| crystal | space group | method | remark | result |
|---|---|---|---|---|
| triclinic Mo14La3O30 | P1, No. 1 | r²SCAN+U | - | volume of the conventional unit cell 583.3 Å³; number of atoms in the cell 47 |
| Gd3YFe4O12 | Pm | r²SCAN+U | - | volume of the unit cell (Z = 1) 229.6 Å³ |
| orthorhombic RhTa6Te | Cmcm, No. 63 | PBEsol | - | cell volume V (32 atoms) 599.7 Å³; volume per atom 18.74 Å³ |
| tetragonal RhPtHf4 | P4/mmm, No. 123 | PET-MAD-S 1.6 (machine-learned potential) | - | unit-cell volume 114.0 Å³; number of atoms in the cell 6 |
| trigonal GaCoSrO6 | P-31m, No. 162 | PBEsol | - | unit cell volume (18 atoms) 227.1 Å³ |
| RbBO2 | R-3c | optB86b-vdW | - | unit cell volume (hexagonal axes, Z = 18) 1145 Å³; volume per atom 15.90 Å³ |
| monoclinic FeI2 | C2/m, No. 12 | r²SCAN+U+rVV10 | - | cell volume V 194.1 Å³; number of formula units Z 2; volume per atom 32.35 Å³ |
| cubic ZrCaO3 | - | rigid-ion Morse (force field) | - | cell volume (Z = 1) 70.16 Å³ |
| monoclinic Ga6InP4Sb3 | Cm, No. 8 | r²SCAN+rVV10 | - | unit cell volume (Z = 2) 673.8 Å³; volume per atom 24.07 Å³ |
| half-Heusler RhThSb | - | r2SCAN | - | unit-cell volume 301.2 Å³; number of formula units Z 4 |
| alpha-ZrNI | Pmmn | r²SCAN+rVV10 | - | volume of the conventional unit cell 145.6 Å³; number of formula units Z 2 |
| orthorhombic ScOBr | Pmmn, No. 59 | r²SCAN+rVV10 | - | cell volume V (6 atoms) 120.8 Å³ |
| Tl2PbVO4 | Pnma | r²SCAN+U | - | cell volume 663.7 Å³; number of atoms in the cell 32 |
| orthorhombic SnMnSb2O8 | Cmmm, No. 65 | PBEsol | not the ground state | volume of the conventional unit cell (24 atoms) 285.9 Å³ |
| monoclinic Pt3ZrGe4 | Pm, No. 6 | PBEsol | - | unit cell volume (Z = 1) 136.9 Å³; volume per atom 17.11 Å³ |
| Y5Au4Zn | P4/mmm | r2SCAN | - | volume of the unit cell (Z = 1) 229.5 Å³ |